| compound | space group | system | functional | remark | result |
|---|---|---|---|---|---|
| LaAgO2 | P63/mmc | - | DFT (r2SCAN) | - | volumetric mass density 5.95 g/cc; signed distance to the hull of all other phases (positive above) 23 meV atom⁻¹; cohesion energy 5.49 eV/atom |
| C4H9CdCl3N2O | P21/c | - | r2SCAN+rVV10 | - | E$_{form}$ -0.57 eV/atom |
| InSb3STe5 | Cm | sheet, 2 layers | r2SCAN+D3(BJ) | - | cleaving energy 0.33 J/m2 |
| LaHBrI | R3m, rhombohedral | at 1.5 GPa | HSE06+D3 | without LO-TO splitting | maximum zone-center phonon frequency (no LO-TO splitting) 1004 cm-1 |
| hafnium oxide Hf$_{4}$O | Fdd2, orthorhombic | - | DFT (r2SCAN) | - | absorption cross section per unit volume of a small sphere in water from 400 to 700 nm 14 μm²/μm³; absorption cross section per unit volume of a small sphere in water from 700 to 1350 nm 4.5 μm²/μm³ |
| aluminum nitride AlN | - | O hopping between interstitial positions, q=-2 | hybrid DFT (HSE06) | - | E$_{m}$ in the (0 0 1) plane 1.18 eV |
| CsMo3S3 | P63/m | - | DFT (r2SCAN) | - | imaginary part of the dielectric constant due to interband transitions at 3 eV 14; imaginary part of the dielectric constant due to interband transitions at 5 eV 6.9 |
| Fm-3m LaS(100) on P63/mmc V2GaC(0001) | - | - | r2SCAN+rVV10 | - | work of separation W$_{sep}$ 2.12 J/m2; smallest cross-interface atomic separation 2.46 Å; work function of LaS minus that of V$_{2}$GaC -2.90 eV |
| GaSb$_{4}$F$_{13}$ | I$\bar{4}$, tetragonal | - | DFT (r2SCAN) | - | mean Bader effective charge Q$_{B}$ of Ga 0.95 e; mean Bader effective charge Q$_{B}$ of Sb 2.25 e; mean Bader effective charge Q$_{B}$ of F -0.76 e |
| Bi$_{14}$O$_{16}$(SO$_{2}$)(SO$_{4}$)$_{4}$ | C2, monoclinic | - | r2SCAN shifted to the HSE06 gap | - | calculated E$_{onset}$ − E$_{g}$ 0.14 eV; direct-transition absorption onset at α = 10 × 10⁴ cm⁻¹ 2.88 eV; direct optical absorption coefficient α at λ = 589 nm 0.00 per μm; η$_{max}$ of an ideal 0.5 μm thick solar cell (direct transitions only) 15.9 % |
| DyZnPO | R$\bar{3}$m, rhombohedral | - | DFT (r2SCAN) | - | Dy RMS displacement per axis at 0 K 0.031 Å; Zn RMS displacement per axis at 0 K 0.046 Å; P RMS displacement per axis at 0 K 0.047 Å; O RMS displacement per axis at 0 K 0.055 Å |
| lithium yttrium platinum oxide LiY$_{2}$PtO$_{6}$ | P2$_{1}$/c, monoclinic | - | DFT (r2SCAN) | - | total magnetic moment per atom 0.00 μB per atom |